Calculated properties

DFT (r2SCAN) gives Al₅Fe₂La in Immm, No. 71 a bare plasma frequency ωpl of 2.66 eV, an rms Fermi velocity ⟨v_F²⟩^(1/2) of 3.48 ×10⁵ m/s, a figure of merit ρ0λ of 25.8 ×10⁻¹⁶ Ω m², a lowest free-carrier plasma energy of 2.14 eV, a maximum plasma frequency of 3.17 eV and an electrical resistivity times electron mean free path (ρ·λ) for transport along the best axis of 18.4 ×10⁻¹⁶ Ω m².